Computed values

formula & symmetry & case & functional & remark & result & lab value \\
\hline
Co2Nd5O12 & P1, No. 1 & - & HSE & 4f moments left out & sizes of the largest moments within atomic spheres (Co) 1.77 μB; sizes of the largest moments within atomic spheres (O) 0.12 μB & - \\
Ga2Ir2Sc & P4/mbm, No. 127 & - & r²SCAN & - & nearest neighbours (Ir–Ga) 2.53 Å; nearest neighbours (Sc–Sc) 2.86 Å & - \\
PtPdMo3N & P2_13, No. 198 & - & r²SCAN & - & states at the Fermi level 0.23 per eV per atom & - \\
Co2Fe12P7 & P-6, No. 174 & - & r²SCAN & - & magnetic moment 0.96 μB per atom & - \\
6H-BaRuO3 & P63/mmc & neutral Ba vacancy, site 4f at 1/3 2/3 0.09, Ba-rich & r²SCAN & - & unrelaxed formation energy 6.92 eV; change of net moment 2 μB & - \\
Bi2CaBa2 & P-3m1, No. 164 & - & r2SCAN+rVV10 & - & formation energy -1.04 eV per atom & - \\
C16H4F10N4 & P-1 & - & mBEEF & - & theoretical band gap 2.42 eV & - \\
Fe8Ti3Ge & R3m, No. 160 & - & r²SCAN & - & electrons per atom (filled shells, Ti 3d) 2.9; band centre from the Fermi level (filled shells, Ti 3d) -1.99 eV; electrons per atom (filled shells, Fe 3d) 6.8; band centre from the Fermi level (filled shells, Fe 3d) -2.59 eV; electrons per atom (filled shells, Ge 4s) 1.5; band centre from the Fermi level (filled shells, Ge 4s) -9.33 eV & - \\
Sn4S3Se4Te & Pm, No. 6 & - & HSE06+D3(BJ) & - & theoretical widest gap near the Fermi level 0.268 eV; theoretical gap between filled and empty levels 0.268 eV & - \\
MnK2I2Br4 & C2/m, No. 12 & - & r2SCAN+U+rVV10 & - & formation energy -1.17 eV per atom & - \\
Zn3CdMgO5 & R3m, No. 160 & - & LDA & doubtful: it includes the strain energy of another functional's geometry & formation energy -1.83 eV per atom & - \\
Ag(111) on a NaF(110) (rock salt type) substrate & - & - & r2SCAN+rVV10 & this method failed a lab check: a work of adhesion's change between two substrates & work of separation 0.530 J/m²; work of adhesion (at most twice the metal's surface energy) 0.528 J/m²; contact angle 125 degrees & - \\
SrMgZnF6 & P-31c & self-trapped electron & r²SCAN & - & trapping energy 0.58 eV; level below conduction band 3.11 eV; distortion energy 2.53 eV; hopping barrier 0.58 eV & - \\
Ni2TiSi3 & R3m, No. 160 & - & WC & - & density of states within about 0.2 eV of the Fermi level 0.278 states/eV per atom & - \\
Ga2Mn2V3 & R-3m, No. 166 & - & r²SCAN & - & volume 13.5 Å³ per atom & - \\
amorphous AlHfON (36 at.% Al, 7.4 at.% Hf, 32.3 at.% O and 24.3 at.% N) & - & - & r2SCAN+rVV10 & a learned potential made the glass & Cahill-Pohl minimum thermal conductivity at 300 K 1.3 W/(m K); Cahill-Pohl minimum thermal conductivity at high temperature 1.7 W/(m K); longitudinal speed of sound 7.18 km/s; transverse speed of sound 3.95 km/s & - \\
P4_2/mnm MgF2(100)/Fm-3m CeO2(110) interface & - & - & r2SCAN+rVV10 with HSE06 band edges & - & valence offset (film less substrate) -3.65 eV; conduction offset (film less substrate) 2.50 eV & - \\
ZrAg2BaBr8 & P-1, No. 2 & - & r2SCAN+rVV10 & - & distance to the next valence band 0.15 eV & - \\
4H-ZnSe & P63mc & - & r²SCAN & signs depend on the cell's orientation & ions' part of the Pockels coefficient (r33) -0.27 pm/V; ions' part of the Pockels coefficient (r13) 0.17 pm/V; ions' part of the Pockels coefficient (r51) 0.16 pm/V & - \\
Sr7W16AsO48 & P1 & - & r2SCAN+U & - & density 7.07 g/cm³; energy above competing phases 122 meV/atom & - \\
Sc3O & P6322 & +1% biaxial strain in the (0001) plane & PET-OMAD-S (machine-learned potential) & - & energy relative to the unstrained cell 1.856 meV/atom; mean in-plane stress, positive in tension 1.715 GPa & - \\
W4TiSi10 & I4/mmm, No. 139 & - & r²SCAN & - & formation energy -0.33 eV per atom & - \\
Sn(101)–ML h-BN interface & - & - & r2SCAN+rVV10 with HSE06 band edges & - & electron barrier 2.738 eV; hole barrier 2.883 eV & - \\
LiCsSe & P4/nmm, No. 129 & - & r2SCAN+rVV10 & - & energy above hull 0.0 meV/atom; cohesive energy 3.11 eV/atom; density 4.28 g/cm³ & - \\
Al2TeO6 & P321 & - & r²SCAN & - & electron density of states mass 0.47 m_e; effective density of conduction states at 300 K 8.1e+18 per cm³; distance to the next conduction band 0.87 eV; hole mass 5.4 m_e; hole density of states mass 11 m_e; effective density of valence states at 300 K 8.7e+20 per cm³ & - \\
ZrSe2 & P-3m1, No. 164 & temperature: 300 & Boltzmann equation in r2SCAN+rVV10 & - & mean lattice thermal conductivity at 300 K by the Boltzmann equation in r2SCAN 8.10 W/(m K); lattice thermal conductivity in its worst direction at 300 K by the Boltzmann equation in r2SCAN 2.22 W/(m K); ratio of the best direction's lattice thermal conductivity to the worst's at 300 K by the Boltzmann equation in r2SCAN 4.98; mean width of the phonons, as a share of their frequency, at 300 K by the Boltzmann equation in r2SCAN 1.80 %; share of the lattice thermal conductivity that is tunnelling between modes at 300 K by the Boltzmann equation in r2SCAN 1.00 % & - \\
Ir(111) on Ni2Si(101) (Co2Si structure) & - & - & r2SCAN+rVV10 & this method failed its lab check & work of separation 4.60 J/m²; work of adhesion (at most twice the metal's surface energy) 4.60 J/m²; contact angle 54 degrees & - \\
Al4CdS7 & Pmn2_1, No. 31 & - & r2SCAN+rVV10 & - & energy above hull 89 meV/atom; cohesive energy 4.26 eV/atom; density 2.46 g/cm³ & - \\
VTi3Ge4Si4 & C2, No. 5 & neutral silicon antisite on the germanium site (next to 3 Ge, 2 Si, 2 Ti and 3 V), 36-atom supercell, elemental reference states & MACE-MPA-0 (machine-learned potential) & - & formation energy -0.16 eV & - \\
NiB2S4O16 & C2/c & - & r2SCAN+U & - & mean phonon frequency (Ni) 209 cm-1; mean phonon frequency (B) 817 cm-1; mean phonon frequency (S) 695 cm-1; mean phonon frequency (O) 553 cm-1 & - \\
YScO3 & Ibca & - & r²SCAN & - & shear modulus 73.6 GPa; Young's modulus 192 GPa; Poisson ratio 0.30; density 4.51 g/cm³; hydrostatic bulk modulus 162 GPa; universal anisotropy index 0.06 & YScO3 (perovskite, Pnma): density 4.931 g/cm³ (from unit-cell volume) \\
RuMn & Pm-3m, No. 221 & cell parameters taken from MnFe & GGA-PBEsol & - & density of states within about 0.2 eV of the Fermi level 0.988 states/eV per atom; mean Fermi velocity 4.182 10⁵ m/s; spin polarisation near the Fermi level 31.78 %; largest spin moment on one atom 2.391 μB & - \\